Calculations on spinel ZnGa$_2$O$_4$ [Fd$\bar{3}$m] with LDA yield a cell volume (56 atoms) of 565.0 Å³ and a volume per atom of 10.09 Å³. With GGA-PBE, we obtain for ThSi [Cmcm] a cell volume of 194.7 Å³ and a number of formula units Z of 4. With rev-vdW-DF2, we obtain for B2 RhAl [Pm-3m] a cell volume (Z = 1) of 26.95 Å³. With PET-OMat-S (machine-learned potential), we obtain for MgNi$_2$AsP [Fmm2] a cell volume of 291.6 Å³ and a number of formula units Z of 4. With r2SCAN+rVV10, we obtain for Ba$_2$SnBi$_2$ [Immm] a cell volume of 376.3 Å³ and a number of formula units Z of 2. Calculations on Co2Ru5 [C2/m] with r²SCAN yield a cell volume (Z = 20) of 1793 Å³ and a volume per atom of 12.81 Å³. Calculations on BaIr$_2$Bi$_2$ [I4/mmm] with PET-MAD-S 1.6 (machine-learned potential) yield a cell volume (Z = 2) of 267.4 Å³. With HSE06+D3, we obtain for KCN$_4$ [C2/m] a cell volume (24 atoms) of 327.4 Å³ and a volume per atom of 13.64 Å³.